Computed values

| formula | symmetry | theory | AMSET electron drift mobility at T = 600 K [cm2/V·s] | (S²σ)_max (n-type, T = 600 K, AMSET) [μW/(cm K²)] | AMSET thermopower at n = 10¹⁹ cm⁻³ and T = 600 K [uV/K] | peak n-type ZT at 600 K with an assumed lattice thermal conductivity | μe (AMSET, 600 K, second-best axis) [cm2/V·s] | 1/τ_POP (electrons, pure crystal, 600 K) [per ps] |
|---|---|---|---|---|---|---|---|---|
| hafnium(IV) selenide (HfSe2) | P-3m1 | AMSET without the carriers' screening of phonons (r2SCAN's bands fitted to HSE06's, with spin-orbit coupling) | 15 | 28.2 | -456 | 0.77 | 21 | 227.9 |